Crystal & Space group & Functional & Result & measured \\
\hline
KY2NbO6 & Pnnm & r2SCAN meta-GGA & theoretical density 4.64 g/cm3; cohesive energy (E_coh) 6.50 eV per atom & - \\
ordered Cs0.5Na0.5ScS2 & R-3m & r2SCAN+rVV10 & theoretical density 3.42 g/cm3; cohesive energy (E_coh) 4.83 eV per atom & - \\
ThIrSi & P63/mmc & r2SCAN meta-GGA & theoretical density 12.02 g/cm3; signed distance to the hull of all other phases (positive above) 25 meV per atom; cohesive energy (E_coh) 6.99 eV per atom; density of states at the Fermi level 0.88 per eV per atom & - \\
ErCrB4 & Cmmm & GGA-PBE & theoretical density 7.56 g/cm3; signed distance to the hull of all other phases (positive above) 6 meV per atom; density of states at the Fermi level 0.05 per eV per atom & - \\
(SCl2)(I2) & C2/c & rev-vdW-DF2 & theoretical density 3.47 g/cm3 & - \\
GeS & Cmcm & r2SCAN+D4 & theoretical density 3.59 g/cm3; signed distance to the hull of all other phases (positive above) 27 meV per atom & GeS (amorphous): density 3.31 g/cm³ (red-brown form, specific gravity) \\
AuScS2 & R-3m & r2SCAN+rVV10 & theoretical density 5.68 g/cm3; signed distance to the hull of all other phases (positive above) 36 meV per atom; cohesive energy (E_coh) 4.91 eV per atom & - \\
Sr3B2Se6 & R-3c & r2SCAN+rVV10 & theoretical density 4.33 g/cm3; signed distance to the hull of all other phases (positive above) 51 meV per atom; cohesive energy (E_coh) 4.49 eV per atom & - \\
hafnium nitride (HfN) & P63/mmc & r2SCAN meta-GGA & theoretical density 13.32 g/cm3; density of states at the Fermi level 0.298 per eV per atom & HfN (cubic, Fm-3m): density 13.8 g/cm³ (298 K) \\
Al2O2ClF & P21/m & r2SCAN+rVV10 & theoretical density 3.02 g/cm3; signed distance to the hull of all other phases (positive above) 29 meV per atom; cohesive energy (E_coh) 5.69 eV per atom & - \\
hexagonal SrNiO3 & P63/mmc & r2SCAN meta-GGA & theoretical density 5.44 g/cm3; cohesive energy (E_coh) 4.93 eV per atom & - \\
LaNi2ThN4 & I-42m & GGA-PBEsol & theoretical density 8.96 g/cm3; density of states at the Fermi level 0.83 per eV per atom & - \\
barium zinc niobate (Ba3ZnNb2O9) & P-3m1 & r2SCAN meta-GGA & theoretical density 6.49 g/cm3; signed distance to the hull of all other phases (positive above) -24 meV per atom; cohesive energy (E_coh) 6.06 eV per atom & density 6.511 g/cm³ (1:2 ordered hexagonal perovskite, theoretical density from lattice parameters) \\
YScRu4B4 & F222 & r2SCAN meta-GGA & theoretical density 6.96 g/cm3; signed distance to the hull of all other phases (positive above) 96 meV per atom; cohesive energy (E_coh) 6.38 eV per atom; density of states at the Fermi level 0.25 per eV per atom & - \\
Li2TiBr6 & P-31m & r2SCAN+rVV10 & theoretical density 4.13 g/cm3; signed distance to the hull of all other phases (positive above) 56 meV per atom; cohesive energy (E_coh) 3.35 eV per atom & - \\
Fe2Sc3B3O12 & Ia-3d & r2SCAN+U & theoretical density 4.40 g/cm3; signed distance to the hull of all other phases (positive above) 107 meV per atom & - \\
orthorhombic CsCu5S3 & - & r2SCAN meta-GGA & theoretical density 5.39 g/cm3; signed distance to the hull of all other phases (positive above) 11 meV per atom; cohesive energy (E_coh) 3.70 eV per atom & - \\
LaWN3 & R3m & r2SCAN meta-GGA & theoretical density 9.29 g/cm3; signed distance to the hull of all other phases (positive above) 17 meV per atom; cohesive energy (E_coh) 6.46 eV per atom & - \\
CSi3 & P3m1 & GGA-PBEsol & theoretical density 2.789 g/cm3; mean distance to the closest neighbouring atom 2.046 Å; a 3.339 Å; unit-cell parameter c 11.87 Å; mean distance between the carbon site and the 4 closest atoms 1.982 Å & - \\
LiVO2 & P63/mmc & r2SCAN meta-GGA & theoretical density 4.63 g/cm3; cohesive energy (E_coh) 5.57 eV per atom & LiVO2 (R-3m): density 4.4 g/cm³ \\
CoMn2F6 & P-31m & r2SCAN+U & theoretical density 4.25 g/cm3; signed distance to the hull of all other phases (positive above) 46 meV per atom & - \\
K3NbO4 & P63mc & r2SCAN meta-GGA & theoretical density 2.62 g/cm3; cohesive energy (E_coh) 4.90 eV per atom & - \\
NaWO3 & Pm-3m & r2SCAN meta-GGA & theoretical density 7.27 g/cm3; signed distance to the hull of all other phases (positive above) 4 meV per atom; cohesive energy (E_coh) 5.80 eV per atom; density of states at the Fermi level 0.19 per eV per atom & - \\
NbSe2Cl2 & C2/m & r2SCAN+rVV10 & theoretical density 4.57 g/cm3; cohesive energy (E_coh) 4.12 eV per atom & - \\
SrAlNbO5 & C2/c & r2SCAN meta-GGA & theoretical density 4.49 g/cm3; cohesive energy (E_coh) 6.47 eV per atom & - \\
CsRb(BF4)2 & R-3m & r2SCAN meta-GGA & theoretical density 3.24 g/cm3; signed distance to the hull of all other phases (positive above) 4 meV per atom; cohesive energy (E_coh) 4.99 eV per atom & - \\
Pt6Pb2P & I4/mmm & r2SCAN meta-GGA & theoretical density 16.53 g/cm3; cohesive energy (E_coh) 5.03 eV per atom; density of states at the Fermi level 0.419 per eV per atom & - \\
CrNbO4 & I41md & r2SCAN+U & theoretical density 5.31 g/cm3; signed distance to the hull of all other phases (positive above) 8 meV per atom & - \\
K3Ta2AsS11 & Cc & r2SCAN+rVV10 & theoretical density 3.64 g/cm3; signed distance to the hull of all other phases (positive above) -16 meV per atom; cohesive energy (E_coh) 4.30 eV per atom & - \\
KAuMoO4 & Cmcm & r2SCAN+rVV10 & theoretical density 4.92 g/cm3; cohesive energy (E_coh) 4.78 eV per atom & - \\
LuRhSe3 & Pnma & r2SCAN meta-GGA & theoretical density 8.37 g/cm3; signed distance to the hull of all other phases (positive above) 95 meV per atom; cohesive energy (E_coh) 4.68 eV per atom & - \\
Co2HfSi & Fm-3m & r2SCAN meta-GGA & theoretical density 10.39 g/cm3; signed distance to the hull of all other phases (positive above) 70 meV per atom; cohesive energy (E_coh) 5.69 eV per atom; density of states at the Fermi level 0.17 per eV per atom & - \\